When tetragonal Al1 Cs1 Pd5 Te2 (space group P4/mmm) is calculated with r²SCAN+rVV10, the unit-cell volume is 198.3 Å³ and the number of atoms in the cell is 9.